DFT results

antimony(III) oxide (Sb<sub>2</sub>O<sub>3</sub>) (space group Pnma, #62) by HSE06+D3 -> volume of the unit cell (20 atoms) 332.2 Å³
In<sub>3</sub>Ga<sub>2</sub>Al<sub>2</sub>Sb<sub>7</sub> (indium gallium aluminum antimonide) (space group I-4m2, #119) by hybrid DFT (HSE06) -> volume of the unit cell (28 atoms) 884.4 Å³
intermetallic Mn<sub>2</sub>PtNi (space group P4/mmm, #123) by DFT (PBEsol) (remark: not the ground state) -> volume of the unit cell (Z = 1) 52.28 Å³
intermetallic AgCuGa<sub>4</sub> (space group P4/mmm, #123) by r2SCAN+D3(BJ) -> volume of the unit cell (Z = 1) 102.7 Å³